| Formula | Space group | Method | Result | experiment |
|---|---|---|---|---|
| SrFI | P4/nmm | DFT (PBEsol) | lowest optical phonon at the zone centre (negative if imaginary) 58.55 cm⁻¹; mean linear thermal expansion coefficient at 300 K 21.36 10⁻⁶/K; mean Grüneisen parameter at 300 K 0.596; heat capacity at constant pressure at 300 K 71.91 J/(mol K); entropy at 298.15 K 116.73 J/(mol K) | - |
| C49 zirconium disilicide (ZrSi2) | - | PET-OMAD-S (machine-learned potential) | lowest optical phonon at the zone centre (negative if imaginary) 161.5 cm⁻¹; mean linear thermal expansion coefficient at 300 K 8.908 10⁻⁶/K; mean Grüneisen parameter at 300 K 1.499; heat capacity at constant pressure at 300 K 66.45 J/(mol K); entropy at 298.15 K 69.45 J/(mol K) | linear thermal expansion coefficient = 8.64 10⁻⁶/K (orthorhombic), heat capacity = 64.4 J/(mol K) (298 K) |
| Cu2 Hf1 In1 | Fm-3m | PET-OMAD-S (machine-learned potential) | lowest optical phonon at the zone centre (negative if imaginary) 133.7 cm⁻¹; mean linear thermal expansion coefficient at 300 K 13.98 10⁻⁶/K; mean Grüneisen parameter at 300 K 2.079; heat capacity at constant pressure at 300 K 98.92 J/(mol K); entropy at 298.15 K 156.32 J/(mol K) | - |
| Bi1 Ca2 | I4/mmm | DFT (PBEsol) | lowest optical phonon at the zone centre (negative if imaginary) 50.02 cm⁻¹; mean linear thermal expansion coefficient at 300 K 18.03 10⁻⁶/K; thermal expansion coefficient across the c axis at 300 K 20.00 10⁻⁶/K; thermal expansion coefficient along the c axis at 300 K 14.08 10⁻⁶/K; mean Grüneisen parameter at 300 K 1.447; heat capacity at constant pressure at 300 K 74.25 J/(mol K) | - |